When tetragonal NiAl<sub>5</sub>Si<sub>2</sub>P<sub>8</sub> [#119] is calculated with DFT-PBEsol, the volume is 19.1 Å³ per atom. When tetragonal LiHg<sub>2</sub>BSe<sub>4</sub> [#82] ((001) in-plane biaxial strain of +3%) is calculated with DFT-PBEsol, the lowest optical phonon at the zone centre (negative if imaginary) is 27.84 cm⁻¹.